Simulation summary

Crystal  Space group  Functional  Remark  Result
orthorhombic LiScTiO4  Imma  r²SCAN  -  unit cell volume (28 atoms) 316.1 Å³
tetragonal Cs2Ca6Au2PbSb3  P4mm  r2SCAN+rVV10  -  unit cell volume (14 atoms) 458.2 Å³
Rh2Ga2Ge  C2/m  r²SCAN  -  unit cell volume 155.4 Å³; number of formula units Z 2; volume per atom 15.54 Å³
Sr2NaLaIr  P4/mmm  revTPSS  -  unit cell volume (Z = 1) 199.4 Å³
tetragonal CrNi3Zn2  P4/mmm  HSE  -  unit cell volume 68.24 Å³; number of formula units Z 1
HfSe2  P42/nmc  GGA-PBE  -  unit cell volume 144.5 Å³; number of formula units Z 2
NiB2SiO6  R-3  CHGNet 0.3.0 (machine-learned potential)  -  unit cell volume (hexagonal axes) 251.1 Å³; number of formula units Z 3
tetragonal ScRh4CuAl2  P4/mmm  r²SCAN  -  unit cell volume 110.6 Å³; number of atoms in the cell 8
GdPd2P2  I4/mmm  GGA-PBE  -  unit cell volume 168.9 Å³; number of formula units Z 2
tetragonal PrRh4B4  P42/nmc  r²SCAN  -  unit cell volume (18 atoms) 215.6 Å³
rock-salt AgCl  Fm-3m  r²SCAN  -  unit cell volume (Z = 4) 170.3 Å³
tetragonal Mn3P  I-4  r²SCAN  doubtful  unit cell volume (32 atoms) 413.6 Å³; volume per atom 12.92 Å³